La3VO5(OH)3 (P21/m) | r2SCAN+U | S_vib(50 K) 21 J/(mol K) | S_vib(100 K) 76 J/(mol K) | S_vib(200 K) 194 J/(mol K) | S_vib(298 K) 292 J/(mol K) | S_vib(600 K) 504 J/(mol K) | S_vib(1000 K) 675 J/(mol K)
Hf4GeAs7 (Pm) | DFT-r2SCAN | E above hull 5 meV per atom | E_coh 4.94 eV atom⁻¹ | DOS at the Fermi level 0.17 per eV per atom | band-structure Sommerfeld coefficient γ_band 4.9 mJ/(mol K²) | calculated density 9.71 g/cm³ | spin-orbit-corrected formation energy per atom -0.816 eV atom⁻¹
GaPd₅P (#123) | PBEsol+DMFT | coefficient of the T-linear term in the electronic heat capacity 2.149 mJ/(mol K²)
a-Sc₀.₃₇Hf₀.₃₅Zr₀.₂₈OxNy (N/(N+O) = 0.12) | r2SCAN+rVV10 (remark: a learned potential made the glass) | vibrational entropy S_vib at room temperature 2.29 k_B per atom | zero-point vibrational energy (ZPVE) 68.0 meV per atom
GaZrPd₂ (#225) | DFT-r2SCAN | E above hull 52 meV per atom | E_coh 4.93 eV atom⁻¹ | DOS at the Fermi level 0.65 per eV per atom | band-structure Sommerfeld coefficient γ_band 6.08 mJ/(mol K²) | calculated density 9.42 g/cm³
PdIrLa (#74) | PBEsol+DMFT | coefficient of the T-linear term in the electronic heat capacity 4.248 mJ/(mol K²)
Pt₃NiSc₄ (#47) | DFT-r2SCAN | E above hull 13 meV per atom | E_coh 5.83 eV atom⁻¹ | DOS at the Fermi level 0.60 per eV per atom | band-structure Sommerfeld coefficient γ_band 11.36 mJ/(mol K²) | calculated density 9.92 g/cm³ | spin-orbit-corrected formation energy per atom -1.082 eV atom⁻¹
ZnRh₂Ca₂ (#71) | PBEsol+DMFT | coefficient of the T-linear term in the electronic heat capacity 4.880 mJ/(mol K²)